Computed values

With r²SCAN+U+rVV10, we obtain for C7H14MnO12 in P-1, No. 2 an energy above hull of 110 meV/atom and a density of 1.91 g/cm³. Calculations on Tl2BaPuCl8 in P2/m, No. 10 with r²SCAN+rVV10 yield an energy above hull of 57 meV/atom, a cohesive energy of 3.79 eV/atom, a density of 4.97 g/cm³ and a formation energy with spin-orbit coupling of -2.005 eV/atom. With r²SCAN, we obtain for La7Te in Cmcm an energy above hull of 36 meV/atom, a cohesive energy of 4.15 eV/atom, a density of 6.18 g/cm³ and a formation energy with spin-orbit coupling of -0.422 eV/atom. With r²SCAN+U, we obtain for pyrochlore Hg2Ni2OF6 an energy above hull of 0.0 meV/atom, a density of 7.74 g/cm³ and a formation energy with spin-orbit coupling of -1.832 eV/atom. Calculations on CsLaCuCl6 in C2 with r²SCAN+rVV10 yield an energy above hull of 109 meV/atom, a cohesive energy of 3.88 eV/atom and a density of 3.09 g/cm³. Calculations on Ba2CrO4 in P21/c, No. 14 with r²SCAN+U yield an energy above hull of 0.0 meV/atom and a density of 5.44 g/cm³. With r²SCAN+rVV10, we obtain for Hg3SnTe2F6 in P-3m1 an energy above hull of 52 meV/atom, a cohesive energy of 3.01 eV/atom, a density of 7.19 g/cm³ and a formation energy with spin-orbit coupling of -1.674 eV/atom. With r²SCAN, we obtain for α-terbium(III) sulfide (remark: 4f levels left out) an energy above hull of 5 meV/atom and a density of 6.32 g/cm³. Experiment gives Tb2S3 (Pnma) a density of 6.35 g/cm³ (type A, calculated (X-ray) density). Calculations on Rb2LiEuBr6 in Fm-3m, No. 225 with r²SCAN+rVV10 yield an energy above hull of 38 meV/atom, a cohesive energy of 3.35 eV/atom and a density of 4.10 g/cm³. With r²SCAN+U+rVV10, we obtain for KMnSn2Cl8 in P-1, No. 2 an energy above hull of 119 meV/atom, a density of 3.19 g/cm³ and a formation energy with spin-orbit coupling of -1.358 eV/atom. With r²SCAN+rVV10, we obtain for Cs2NaAsCl6 in Fm-3m, No. 225 an energy above hull of 11 meV/atom, a cohesive energy of 3.14 eV/atom and a density of 3.38 g/cm³. Calculations on CrAsS4 in C2/m, No. 12 with r²SCAN+rVV10 yield an energy above hull of 67 meV/atom, a cohesive energy of 3.63 eV/atom and a density of 3.66 g/cm³.